Simulation summary

Within r²SCAN+rVV10, rock-salt SnSe [Fm-3m] is found to have a cell volume V (Z = 4) of 213.9 Å³. AgNbS2 [P63/mmc] was studied in r2SCAN meta-GGA, where its cell volume V equals 152.9 Å³ and its number of atoms in the cell equals 8. Within MACE-MPA-0 (machine-learned potential), TiSiO4 [Cmmm] is found to have a cell volume V (Z = 2) of 111.1 Å³. In4SOTe4 [No. 44] was studied in HSE06 hybrid DFT, where its cell volume V (Z = 2) equals 811.4 Å³. Ti5NbMn6 [Immm] was studied in r2SCAN meta-GGA, where its cell volume V (24 atoms) equals 329.5 Å³ and its volume per atom equals 13.73 Å³. ZnHg2BeTe4 [No. 115] was studied in r2SCAN meta-GGA, where its cell volume V equals 241.5 Å³ and its number of formula units Z equals 1. Within WC, ZrMo3N4 [P2/m] is found to have a cell volume V (Z = 1) of 83.33 Å³. Ag2H [No. 164] was studied in DFT (PBEsol), where its cell volume V (Z = 1) equals 36.19 Å³ and its volume per atom equals 12.06 Å³. In2La5Ba [No. 123] was studied in DFT (PBEsol), where its cell volume V equals 254.4 Å³ and its number of atoms in the cell equals 8. MgCd3SSe3 [No. 6] was studied in HSE06 hybrid DFT, where its cell volume V (8 atoms) equals 218.9 Å³. Within DFT (PBEsol), Hg2As3I [No. 15] is found to have a cell volume V of 647.1 Å³ and a number of atoms in the cell of 24. HfBa2Si2O8 [No. 100] was studied in DFT-LDA, where its cell volume V equals 379.5 Å³ and its number of atoms in the cell equals 26.